Simulation summary

B2 SmRh by DFT (r2SCAN) -> ħω_p (intraband, unscreened) 4.22 eV, lowest-energy plasmon 11.40 eV, −Re(ε)/Im(ε) at a wavelength of 633 nm 0.19, fraction of incident sunlight absorbed by an opaque specimen 42 %, daylight transmission at 10 nm thickness 37 %, ⟨ε$_2$^inter⟩ (800–2500 nm) 35
calcium rhodium silicide CaRh$_4$Si$_2$ (space group P4$_2$/mnm) by DFT (r2SCAN) -> ħω_p (intraband, unscreened) 3.58 eV, minimum unscreened plasma energy over polarizations 2.64 eV, lowest-energy plasmon 16.35 eV, fraction of incident sunlight absorbed by an opaque specimen 39 %, daylight transmission at 10 nm thickness 17 %, width of the hyperbolic region 0.00 eV
zirconium niobium nitride Zr$_3$NbN$_4$ (space group R-3m) by DFT (r2SCAN) -> ħω_p (intraband, unscreened) 7.50 eV, minimum unscreened plasma energy over polarizations 6.53 eV, lowest-energy plasmon 3.45 eV, above-plasmon transparency window width 0.00 eV, −Re(ε)/Im(ε) at a wavelength of 633 nm 4.9, fraction of incident sunlight absorbed by an opaque specimen 14 %
Ni$_3$Al$_2$ intermetallic (space group P4/mmm) by DFT (r2SCAN) -> ħω_p (intraband, unscreened) 4.95 eV, minimum unscreened plasma energy over polarizations 3.69 eV, lowest-energy plasmon 17.51 eV, −Re(ε)/Im(ε) at a wavelength of 633 nm 0.34, fraction of incident sunlight absorbed by an opaque specimen 38 %, daylight transmission at 10 nm thickness 37 %
MgAuAl intermetallic (space group P-62m) by DFT (r2SCAN) -> ħω_p (intraband, unscreened) 6.19 eV, lowest-energy plasmon 12.33 eV, −Re(ε)/Im(ε) at a wavelength of 633 nm 1.6, fraction of incident sunlight absorbed by an opaque specimen 21 %, daylight transmission at 10 nm thickness 28 %, width of the hyperbolic region 0.00 eV
LaVON (space group P4/nmm) by DFT (r2SCAN) -> ħω_p (intraband, unscreened) 3.27 eV, minimum unscreened plasma energy over polarizations 0.82 eV, lowest-energy plasmon 10.27 eV, fraction of incident sunlight absorbed by an opaque specimen 54 %, width of the hyperbolic region 0.52 eV
Sr$_2$IrIn intermetallic (space group Amm2) by DFT (r2SCAN) -> ħω_p (intraband, unscreened) 3.03 eV, minimum unscreened plasma energy over polarizations 2.10 eV, lowest-energy plasmon 6.31 eV, −Re(ε)/Im(ε) at a wavelength of 633 nm 0.11, fraction of incident sunlight absorbed by an opaque specimen 47 %, daylight transmission at 10 nm thickness 36 %
Mg$_3$NiRh$_2$Zn$_3$ intermetallic (space group P-62m) by DFT (r2SCAN) -> ħω_p (intraband, unscreened) 5.31 eV, minimum unscreened plasma energy over polarizations 4.30 eV, lowest-energy plasmon 13.44 eV, −Re(ε)/Im(ε) at a wavelength of 633 nm 0.52, fraction of incident sunlight absorbed by an opaque specimen 34 %, daylight transmission at 10 nm thickness 29 %
Zr$_5$P$_2$Se$_4$ (space group R-3m) by r2SCAN+rVV10 -> ħω_p (intraband, unscreened) 2.22 eV, minimum unscreened plasma energy over polarizations 0.87 eV, lowest-energy plasmon 19.15 eV, fraction of incident sunlight absorbed by an opaque specimen 48 %, daylight transmission at 10 nm thickness 27 %, width of the hyperbolic region 0.00 eV
HfNbCN (space group R3m) by DFT (r2SCAN) -> ħω_p (intraband, unscreened) 6.43 eV, minimum unscreened plasma energy over polarizations 4.88 eV, lowest-energy plasmon 18.64 eV, −Re(ε)/Im(ε) at a wavelength of 633 nm 0.85, fraction of incident sunlight absorbed by an opaque specimen 35 %, daylight transmission at 10 nm thickness 44 %
Mg7Ga2 (space group P-31m) by DFT (r2SCAN) -> ħω_p (intraband, unscreened) 6.26 eV, minimum unscreened plasma energy over polarizations 5.99 eV, lowest-energy plasmon 11.88 eV, −Re(ε)/Im(ε) at a wavelength of 633 nm 2.0, fraction of incident sunlight absorbed by an opaque specimen 13 %, daylight transmission at 10 nm thickness 17 %
Y$_3$RhAg$_2$ intermetallic (space group P-3m1) by DFT (r2SCAN) -> ħω_p (intraband, unscreened) 5.08 eV, lowest-energy plasmon 11.71 eV, −Re(ε)/Im(ε) at a wavelength of 633 nm 0.45, fraction of incident sunlight absorbed by an opaque specimen 41 %, daylight transmission at 10 nm thickness 46 %, width of the hyperbolic region 0.00 eV
SrMg$_3$Ir intermetallic (space group P4/nmm) by DFT (r2SCAN) -> ħω_p (intraband, unscreened) 4.44 eV, minimum unscreened plasma energy over polarizations 4.25 eV, lowest-energy plasmon 9.46 eV, fraction of incident sunlight absorbed by an opaque specimen 51 %, daylight transmission at 10 nm thickness 32 %, width of the hyperbolic region 0.00 eV
Sr2IrGa (space group R3m) by r2SCAN+rVV10 -> ħω_p (intraband, unscreened) 3.35 eV, minimum unscreened plasma energy over polarizations 2.78 eV, lowest-energy plasmon 6.04 eV, fraction of incident sunlight absorbed by an opaque specimen 45 %, daylight transmission at 10 nm thickness 35 %, width of the hyperbolic region 0.00 eV
strontium indium aluminum silicide Sr$_3$InAlSi$_2$ (space group Imm2) by DFT (r2SCAN) -> ħω_p (intraband, unscreened) 2.36 eV, minimum unscreened plasma energy over polarizations 0.83 eV, lowest-energy plasmon 0.69 eV, interband absorption edge 0.67 eV, above-plasmon transparency window width 0.00 eV, fraction of incident sunlight absorbed by an opaque specimen 59 %
ScMg3Zn8 (space group P3m1) by DFT (r2SCAN) -> ħω_p (intraband, unscreened) 4.33 eV, minimum unscreened plasma energy over polarizations 3.97 eV, lowest-energy plasmon 12.35 eV, −Re(ε)/Im(ε) at a wavelength of 633 nm 0.31, fraction of incident sunlight absorbed by an opaque specimen 30 %, daylight transmission at 10 nm thickness 14 %
Nb$_2$Se$_2$S (space group P2$_1$/m) by DFT (r2SCAN) -> ħω_p (intraband, unscreened) 1.92 eV, minimum unscreened plasma energy over polarizations 1.03 eV, lowest-energy plasmon 21.09 eV, fraction of incident sunlight absorbed by an opaque specimen 59 %, daylight transmission at 10 nm thickness 38 %, width of the hyperbolic region 0.00 eV
BaMg$_2$IrZn intermetallic (space group P4/mmm) by DFT (r2SCAN) -> ħω_p (intraband, unscreened) 4.27 eV, minimum unscreened plasma energy over polarizations 4.21 eV, lowest-energy plasmon 9.92 eV, fraction of incident sunlight absorbed by an opaque specimen 56 %, daylight transmission at 10 nm thickness 38 %, width of the hyperbolic region 0.00 eV
scandium hafnium zirconium nitride Sc$_3$HfZr$_4$N$_8$ (space group R-3m) by DFT (r2SCAN) -> ħω_p (intraband, unscreened) 6.57 eV, minimum unscreened plasma energy over polarizations 6.00 eV, lowest-energy plasmon 2.62 eV, above-plasmon transparency window width 0.19 eV, −Re(ε)/Im(ε) at a wavelength of 633 nm 5.4, fraction of incident sunlight absorbed by an opaque specimen 23 %
AgAu$_6$Sn intermetallic (space group P-6m2) by DFT (r2SCAN) -> ħω_p (intraband, unscreened) 6.32 eV, minimum unscreened plasma energy over polarizations 5.95 eV, −Re(ε)/Im(ε) at a wavelength of 633 nm 1.3, fraction of incident sunlight absorbed by an opaque specimen 24 %, daylight transmission at 10 nm thickness 33 %, width of the hyperbolic region 0.00 eV
GaHf2Te4 (space group C2/m) by r2SCAN+rVV10 -> ħω_p (intraband, unscreened) 2.94 eV, minimum unscreened plasma energy over polarizations 1.87 eV, lowest-energy plasmon 0.85 eV, above-plasmon transparency window width 0.00 eV, fraction of incident sunlight absorbed by an opaque specimen 61 %, daylight transmission at 10 nm thickness 48 %
Hf$_4$CuZn intermetallic (space group P4/mmm) by DFT (r2SCAN) -> ħω_p (intraband, unscreened) 3.46 eV, minimum unscreened plasma energy over polarizations 2.60 eV, lowest-energy plasmon 15.59 eV, fraction of incident sunlight absorbed by an opaque specimen 45 %, daylight transmission at 10 nm thickness 22 %, width of the hyperbolic region 0.00 eV
LaAgIn6 (space group Cmmm) by DFT (r2SCAN) -> ħω_p (intraband, unscreened) 4.83 eV, minimum unscreened plasma energy over polarizations 4.49 eV, lowest-energy plasmon 11.17 eV, −Re(ε)/Im(ε) at a wavelength of 633 nm 1.1, fraction of incident sunlight absorbed by an opaque specimen 23 %, daylight transmission at 10 nm thickness 18 %
TaSbS4 (space group P2/m) by r2SCAN+rVV10 -> ħω_p (intraband, unscreened) 1.90 eV, minimum unscreened plasma energy over polarizations 0.72 eV, lowest-energy plasmon 19.79 eV, −Re(ε)/Im(ε) at a wavelength of 633 nm 0.29, fraction of incident sunlight absorbed by an opaque specimen 61 %
Rh$_2$IrZn$_8$ intermetallic (space group Immm) by DFT (r2SCAN) -> ħω_p (intraband, unscreened) 4.87 eV, minimum unscreened plasma energy over polarizations 3.41 eV, lowest-energy plasmon 14.05 eV, −Re(ε)/Im(ε) at a wavelength of 633 nm 0.17, fraction of incident sunlight absorbed by an opaque specimen 42 %, daylight transmission at 10 nm thickness 30 %
SrTiNbIr$_2$ intermetallic (space group I-4m2) by DFT (r2SCAN) -> ħω_p (intraband, unscreened) 2.91 eV, minimum unscreened plasma energy over polarizations 2.86 eV, lowest-energy plasmon 13.28 eV, fraction of incident sunlight absorbed by an opaque specimen 51 %, daylight transmission at 10 nm thickness 30 %, width of the hyperbolic region 0.00 eV
Sr2Ag3Sn6 (space group P-62m) by DFT (r2SCAN) -> ħω_p (intraband, unscreened) 3.40 eV, minimum unscreened plasma energy over polarizations 2.89 eV, lowest-energy plasmon 11.87 eV, −Re(ε)/Im(ε) at a wavelength of 633 nm 0.36, fraction of incident sunlight absorbed by an opaque specimen 37 %, daylight transmission at 10 nm thickness 22 %
Sr$_2$CuSbP (space group Cmc2$_1$) by r2SCAN+rVV10 -> ħω_p (intraband, unscreened) 2.62 eV, minimum unscreened plasma energy over polarizations 0.41 eV, lowest-energy plasmon 12.74 eV, fraction of incident sunlight absorbed by an opaque specimen 65 %, daylight transmission at 10 nm thickness 49 %, width of the hyperbolic region 0.77 eV
Mg3In2Sn4 (space group C2/m) by DFT (r2SCAN) -> ħω_p (intraband, unscreened) 6.60 eV, minimum unscreened plasma energy over polarizations 6.45 eV, lowest-energy plasmon 12.48 eV, −Re(ε)/Im(ε) at a wavelength of 633 nm 1.2, fraction of incident sunlight absorbed by an opaque specimen 17 %, daylight transmission at 10 nm thickness 11 %
Sc$_6$Ga$_2$CO (space group P4/mmm) by DFT (r2SCAN) -> ħω_p (intraband, unscreened) 2.76 eV, minimum unscreened plasma energy over polarizations 2.70 eV, lowest-energy plasmon 13.88 eV, fraction of incident sunlight absorbed by an opaque specimen 52 %, daylight transmission at 10 nm thickness 21 %, width of the hyperbolic region 0.00 eV
YScAg$_2$Sn$_2$ intermetallic (space group P3m1) by DFT (r2SCAN) -> ħω_p (intraband, unscreened) 1.83 eV, minimum unscreened plasma energy over polarizations 1.29 eV, lowest-energy plasmon 12.93 eV, fraction of incident sunlight absorbed by an opaque specimen 49 %, daylight transmission at 10 nm thickness 22 %, width of the hyperbolic region 0.00 eV
strontium iridium boride Sr$_2$IrB$_{10}$ (space group Pbam) by DFT (r2SCAN) -> ħω_p (intraband, unscreened) 2.73 eV, minimum unscreened plasma energy over polarizations 2.19 eV, lowest-energy plasmon 17.80 eV, fraction of incident sunlight absorbed by an opaque specimen 64 %, daylight transmission at 10 nm thickness 40 %, width of the hyperbolic region 0.00 eV